Calculated properties

Q: What does r2SCAN with HSE06 band edges give for a Sb substitutional on Ge in Y3CuGeSe7 [P6_3]?
A: The E(+/0) - E_VBM is 1.16 eV, the E_CBM - E(+/0) is 0.90 eV, the E(0/-) - E_VBM is 1.37 eV and the E_CBM - E(0/-) is 0.69 eV.

Q: What does HSE06 give for an interstitial Ti atom in magnesium oxide (remark: further charges may be stable)?
A: The E(2+/+) - E_VBM is 5.19 eV and the E_CBM - E(2+/+) is 1.36 eV.

Q: What does HSE06 give for a Cl substitutional on O in BaLu2O4 [Pnma] (4c lattice site at (0.29, 0.25, 0.85) in reduced coordinates)?
A: The E(+/0) - E_VBM is 4.69 eV and the E_CBM - E(+/0) is 0.03 eV.

Task: estimate the HSE06 result for a F vacancy in BaTaF7 [Pa-3] (24d site (0.1, 0.13, 0.77)).
Answer: E(+/0) - E_VBM 6.64 eV and E_CBM - E(+/0) 1.42 eV

Q: What does HSE06 give for a Nb substitutional on Hf in ordered Hf0.5Ti0.5O2 [P2/c] (remark: further charges may be stable)?
A: The E(+/0) - E_VBM is 3.27 eV and the E_CBM - E(+/0) is 1.56 eV.

Q: What does HSE06 give for a B substitutional on C in Al2CS [I-42d]?
A: The E(+/0) - E_VBM is 0.69 eV, the E_CBM - E(+/0) is 1.83 eV, the E(0/-) - E_VBM is 1.46 eV and the E_CBM - E(0/-) is 1.06 eV.

Q: What does HSE06 give for Al vacancy in MgAl2O4 [Cmcm]?
A: The E(2-/3-) - E_VBM is 1.97 eV and the E_CBM - E(2-/3-) is 5.15 eV.

Task: estimate the HSE06 result for a Mn substitutional on Hf in monoclinic hafnium oxide.
Answer: E(0/-) - E_VBM 1.72 eV, E_CBM - E(0/-) 3.99 eV, E(-/2-) - E_VBM 2.66 eV and E_CBM - E(-/2-) 3.06 eV